Calculated properties

With DFT (r2SCAN), we obtain for Zr$_3$Ir$_2$ in #164 a resistivity–mean free path product along the worst axis of 15.9 ×10⁻¹⁶ Ω m².
With DFT (r2SCAN), we obtain for Ta$_6$NbW in #65 a resistivity–mean free path product along the worst axis of 6.62 ×10⁻¹⁶ Ω m².
Calculations on YPt2In2 in P4/nmm with DFT (r2SCAN) yield a resistivity–mean free path product along the worst axis of 48.4 ×10⁻¹⁶ Ω m².
With DFT (r2SCAN), we obtain for Hf2GaN in R-3m a resistivity–mean free path product along the worst axis of 15.7 ×10⁻¹⁶ Ω m².
Calculations on Ca$_5$ScZn$_6$ in #65 with DFT (r2SCAN) yield a resistivity–mean free path product along the worst axis of 16.4 ×10⁻¹⁶ Ω m².
With DFT (r2SCAN), we obtain for Sc$_3$RhAl$_2$ in #123 a resistivity–mean free path product along the worst axis of 25.5 ×10⁻¹⁶ Ω m².
With DFT (r2SCAN), we obtain for CrCo$_4$Ga$_3$ in #123 a resistivity–mean free path product along the worst axis of 138 ×10⁻¹⁶ Ω m².
Calculations on Ca$_4$MgAl$_2$ in #166 with DFT (r2SCAN) yield a resistivity–mean free path product along the worst axis of 39.9 ×10⁻¹⁶ Ω m².
Calculations on MgZrSb$_2$ in #44 with r2SCAN+rVV10 yield a resistivity–mean free path product along the worst axis of 67.5 ×10⁻¹⁶ Ω m².
Calculations on MnCo$_3$Ge$_2$ in #164 with DFT (r2SCAN) yield a resistivity–mean free path product along the worst axis of 18.9 ×10⁻¹⁶ Ω m² and a transport spin polarization P$_t$ of 87 %.
Calculations on ZrIr2Zn in P4/mmm with DFT (r2SCAN) yield a resistivity–mean free path product along the worst axis of 24.8 ×10⁻¹⁶ Ω m².
Calculations on NiPtGa$_2$ in #12 with DFT (r2SCAN) yield a resistivity–mean free path product along the worst axis of 15.6 ×10⁻¹⁶ Ω m².
Calculations on Sr$_2$Mg$_{12}$Ag$_7$ in #174 with DFT (r2SCAN) yield a resistivity–mean free path product along the worst axis of 19.3 ×10⁻¹⁶ Ω m².
With r2SCAN+rVV10, we obtain for NaCuCrTe$_3$ in #11 a resistivity–mean free path product along the worst axis of 350 ×10⁻¹⁶ Ω m² and a transport spin polarization P$_t$ of -3 %.
Calculations on Sr2NiAgAs2 in P-6m2 with DFT (r2SCAN) yield a resistivity–mean free path product along the worst axis of 220 ×10⁻¹⁶ Ω m² and a transport spin polarization P$_t$ of -5 %.
Calculations on Y$_2$RuIr$_3$Ga$_4$ in #115 with DFT (r2SCAN) yield a resistivity–mean free path product along the worst axis of 28.5 ×10⁻¹⁶ Ω m².
With DFT (r2SCAN), we obtain for DyRu2SiC in Cmcm a resistivity–mean free path product along the worst axis of 24.0 ×10⁻¹⁶ Ω m².
Calculations on ScTi5Ir6 in Immm with DFT (r2SCAN) yield a resistivity–mean free path product along the worst axis of 16.6 ×10⁻¹⁶ Ω m².
Calculations on La2CoAuN in P4/mmm with DFT (r2SCAN) yield a resistivity–mean free path product along the worst axis of 22.8 ×10⁻¹⁶ Ω m².
With DFT (r2SCAN), we obtain for MgTa3S6 in P6322 a resistivity–mean free path product along the worst axis of 77.8 ×10⁻¹⁶ Ω m².
Calculations on Mg3Pd2Sn in P4/mmm with DFT (r2SCAN) yield a resistivity–mean free path product along the worst axis of 14.2 ×10⁻¹⁶ Ω m².
Calculations on Ca$_2$AgSi$_2$ in #12 with DFT (r2SCAN) yield a resistivity–mean free path product along the worst axis of 50.3 ×10⁻¹⁶ Ω m².
With DFT (r2SCAN), we obtain for Y3Ru2Tl in P4/mmm a resistivity–mean free path product along the worst axis of 13.1 ×10⁻¹⁶ Ω m².
With DFT (r2SCAN), we obtain for HfNb2Ga in Cmcm a resistivity–mean free path product along the worst axis of 18.6 ×10⁻¹⁶ Ω m².
Calculations on La$_6$Bi$_3$As$_2$Te in #12 with r2SCAN+rVV10 yield a resistivity–mean free path product along the worst axis of 59.0 ×10⁻¹⁶ Ω m².
Calculations on La$_2$Pd$_3$AuGe$_4$ in #115 with DFT (r2SCAN) yield a resistivity–mean free path product along the worst axis of 21.5 ×10⁻¹⁶ Ω m².
With DFT (r2SCAN), we obtain for YNiP2 in P4/nmm a resistivity–mean free path product along the worst axis of 39.0 ×10⁻¹⁶ Ω m².
With DFT (r2SCAN), we obtain for Sc2WAl3 in P63/mmc a resistivity–mean free path product along the worst axis of 31.8 ×10⁻¹⁶ Ω m².
Calculations on SrLaSn in P63/mmc with DFT (r2SCAN) yield a resistivity–mean free path product along the worst axis of 31.4 ×10⁻¹⁶ Ω m².
With DFT (r2SCAN), we obtain for MgTiRh in #129 a resistivity–mean free path product along the worst axis of 32.5 ×10⁻¹⁶ Ω m².
With DFT (r2SCAN), we obtain for Sr$_2$Ni$_3$CuSb$_4$ in #115 a resistivity–mean free path product along the worst axis of 26.2 ×10⁻¹⁶ Ω m².
Calculations on Mg2PdPt5 in Pbam with DFT (r2SCAN) yield a resistivity–mean free path product along the worst axis of 9.03 ×10⁻¹⁶ Ω m².